Computed values

With rev-vdW-DF2, we obtain for HfRe₂S₃Se₂Te (Cm, no. 8) (-2.4% biaxial strain in (001), no Poisson relaxation) a mean in-plane stress, positive in tension of -5.373 GPa.